Simulation summary

- Sc6PAs5 (No. 12): PBEsol unit cell volume (24 atoms) 469.5 Å³
- ScVMo2 (No. 10): revPBE unit-cell volume 66.27 Å³, number of atoms in the cell 4
- Ge2SiN4 (No. 160): PBEsol unit-cell volume (hexagonal axes) 394.3 Å³, number of atoms in the cell 42
- Ca2(O2)Cl2 (No. 12): optB86b-vdW volume of the unit cell (12 atoms) 231.5 Å³